Simulation summary

bilayer Sb / r²SCAN+rVV10 (remark: this method failed a lab check: normal stiffness) / normal stiffness 74.5 GPa/nm
bilayer LiPH2O2 / r²SCAN+rVV10 (remark: this method failed a lab check: normal stiffness) / normal stiffness 30.5 GPa/nm